Simulation summary

compound  symmetry  method  result
Eu2STe  Pmc2_1, no. 26  PBEsol  unit cell volume 243.5 Å³; number of formula units Z 2
KScCu2Sn2  R-3m, no. 166  r2SCAN  volume of the conventional unit cell (hexagonal axes, Z = 3) 454.1 Å³
Mg3GaO  Pm-3m, no. 221  r2SCAN  conventional cell volume 75.92 Å³; number of atoms in the cell 5; volume per atom 15.18 Å³
NiPtAl2  Fm-3m, no. 225  PBEsol  unit cell volume (Z = 4) 209.8 Å³